Calculated properties

Task: estimate the DFT-HSE06 result for LaNdCu2O2Se2 (Pmma, no. 51) (remark: 4f moments left out).
Answer: magnetic moment 0.00 μB per formula unit

Task: estimate the DFT-r2SCAN result for Sc3Mg (P4/mmm).
Answer: magnetic moment 2.02 μB per formula unit

Task: estimate the DFT-r2SCAN result for MgSn2O5 (Cmcm).
Answer: magnetic moment 0.00 μB per formula unit

Q: What does DFT-r2SCAN give for Zr3Ir4Zn (Im-3m, no. 229) (remark: the magnetic order is undecided)?
A: The magnetic moment is 0.7 μB per formula unit.

Q: What does r²SCAN+rVV10 give for K2HfS2F2 (Pbam)?
A: The magnetic moment is 0.00 μB per formula unit.

Q: What does DFT-PBEsol give for 2H delafossite AgAlO2?
A: The magnetic moment is 0.00 μB per formula unit.

Q: What does r²SCAN+U give for K2NiOsO6 (Fm-3m)?
A: The magnetic moment is 0.00 μB per formula unit.

Q: What does DFT-HSE06 give for Mn4FePtCo4 (P4mm, no. 99) (remark: doubtful: the cell isn't fully relaxed; another spin order may be lower)?
A: The magnetic moment is 25.58 μB per formula unit.